{"compound": "tetragonal SnP", "method": "PBE+D3(BJ)", "unit cell volume [Å³]": 88.88, "number of formula units Z": 2, "volume per atom [Å³]": 22.22}
{"compound": "InGa₃SbAs₃", "space_group": "Amm2", "method": "r2SCAN", "unit cell volume [Å³]": 410.1, "number of formula units Z": 2, "volume per atom [Å³]": 25.63}
{"compound": "Pd3In4", "space_group": "R-3m", "method": "vdW-DF2", "unit cell volume (hexagonal axes) [Å³]": 518.3, "number of atoms in the cell": 21}
{"compound": "Ca₂AlNbO₆ (calcium aluminum niobium oxide)", "space_group": "Fm-3m", "method": "r2SCANh", "unit cell volume [Å³]": 447.5, "number of atoms in the cell": 40}